First-principles data

compound & symmetry & system & functional & remark & result \\
\hline
monoclinic AgSc(SeO$_{4}$)$_{2}$ & C2/m, monoclinic & - & r2SCAN & - & vibrational free energy (50 K) 69 meV/atom; vibrational free energy (100 K) 66 meV/atom; vibrational free energy (200 K) 53 meV/atom; vibrational free energy (298 K) 33 meV/atom; vibrational free energy (600 K) -65 meV/atom; vibrational free energy (1000 K) -249 meV/atom \\
Th2Se5 & Pbcn & - & HSE06 & - & theoretical band gap 1.36 eV \\
rhombohedral Mn$_{3}$PdO$_{8}$ (manganese palladium oxide) & R$\bar{3}$m, rhombohedral & - & r²SCAN+U+rVV10 & - & hole mass (in the ab plane) 3.7 m_e; hole mass (along c) 4.5 m_e \\
orthorhombic Co$_{5}$AlSi$_{2}$ (cobalt aluminum silicide) & Immm, orthorhombic & - & PBEsol & - & net moment 0.44 μB per atom \\
Ti2Pd6Cu & Fmmm & - & r2SCAN & - & permittivity at 633 nm (ε1) 4.8; permittivity at 633 nm (ε2) 26 \\
orthorhombic SrCrO(BO$_{3}$) & Pnma, orthorhombic & - & r²SCAN+U & - & bulk modulus 132 GPa \\
tetragonal CdSb$_{2}$ (cadmium antimonide) & P4$_{3}$2$_{1}$2, tetragonal & - & r²SCAN+rVV10 & - & volume 35.3 Å³ per atom \\
stannite-type Ag$_{2}$ZnSnS$_{4}$ & - & (001)-plane biaxial strain: +1.5% & PET-OMAD-S (machine-learned potential) & - & lowest optical phonon at the zone centre (negative if imaginary) 51.16 cm⁻¹ \\
orthorhombic KCeZnSe$_{3}$ (potassium cerium zinc selenide) & Cmcm, orthorhombic & - & r²SCAN+rVV10 & - & net moment 0.00 μB per atom \\
LaOCl (001) on top of BaHfN$_{2}$ (001) & - & - & r²SCAN+rVV10 & - & work of separation 0.457 J/m²; shortest distance across 3.16 Å; interface dipole 0.777 eV \\
orthorhombic intermetallic RhAuCu$_{4}$ & Pmmm, orthorhombic & - & LDA & - & density of states within about 0.2 eV of the Fermi level 0.705 states/eV per atom \\
rhombohedral SrZrSb$_{2}$ (strontium zirconium antimonide) & R$\bar{3}$m, rhombohedral & - & PBEsol & - & volume 29.0 Å³ per atom \\
trigonal SrZn$_{2}$Sb$_{2}$ (strontium zinc antimonide) & P$\bar{3}$m1, trigonal & hydrogen interstitial, growth conditions giving the lowest defect formation energy & r²SCAN+rVV10 with HSE06 band edges & - & formation energy with Fermi level in mid gap 1.24 eV \\
rhombohedral AuOF & R$\bar{3}$, rhombohedral & fluorine antisite on the oxygen site, host decomposition products as atomic reservoirs & r²SCAN with HSE06 band edges & - & formation energy with Fermi level in mid gap 1.29 eV \\
orthorhombic intermetallic Y$_{5}$Ni$_{2}$Au$_{2}$ & Cmce, orthorhombic & - & r2SCAN & - & absorption of a small sphere in water (400 to 700 nm) 19 μm²/μm³; absorption of a small sphere in water (700 to 1350 nm) 6.3 μm²/μm³ \\
monoclinic intermetallic W$_{7}$Mo$_{5}$ & C2/m, monoclinic & - & r2SCAN & - & elastic constant (C11) 488 GPa; elastic constant (C12) 187 GPa; elastic constant (C13) 225 GPa; elastic constant (C22) 528 GPa; elastic constant (C23) 187 GPa; elastic constant (C33) 489 GPa \\
orthorhombic intermetallic EuMgPd & Pnma, orthorhombic & - & PBEsol & - & electron phonon coupling lambda (carriers by spin, minority) 0.18; transport electron phonon coupling (carriers by spin, minority) 0.18 \\
triclinic SnGeSi & P$\bar{1}$, triclinic & - & HSE06 & - & volume 25.4 Å³ per atom \\
cubic Zn$_{4}$OS$_{3}$ & P$\bar{4}$3m, cubic & - & r2SCAN & without LO-TO splitting & top optical phonon 400 cm⁻¹ \\
tetragonal MoO$_{3}$ (molybdenum oxide) & P4/nmm, tetragonal & - & HSE06 + spin-orbit coupling & - & undoped Seebeck coefficient (600 K) -515 μV/K; undoped Seebeck coefficient (900 K) -354 μV/K \\
Ca2SnO4 & Pbam & Ca 2p core level, reference: calcium, in space group 225 & r2SCAN & - & binding energy from the valence band top 343.44 eV; binding energy shift -2.76 eV; initial state part of the shift -5.32 eV; screening part of the shift 2.56 eV \\
Sr$_{3}$Cr$_{2}$Ge$_{3}$O$_{12}$ garnet & - & 600 K & r²SCAN+U & - & lattice thermal conductivity 4.5 W/(m K); isotopically pure lattice thermal conductivity 4.7 W/(m K); lattice thermal conductivity in 100 nm grains 3.1 W/(m K); lattice thermal diffusivity 1.5 mm²/s; isochoric heat capacity 3.07 MJ/(m³ K); heat capacity weighted anharmonic linewidth percent of frequency 2.4 \\
TiS & P63/mmc & Pt substituting for Ti, 1 in 18 & MS0 & - & density of states within about 0.4 eV of the Fermi level 0.621 states/eV per atom \\
triclinic CuAuCdGeS$_{3}$Te & P1, triclinic & at a pressure of 2 GPa & HSE06 & - & volume 22.5 Å³ per atom \\